- Cu2B2SeS3 in C2: r2SCAN meta-GGA elastic constant (C46) -5.6 GPa
- V6Mo in R-3: r2SCAN meta-GGA nearest neighbours (V–V) 2.54 Å, nearest neighbours (V–Mo) 2.62 Å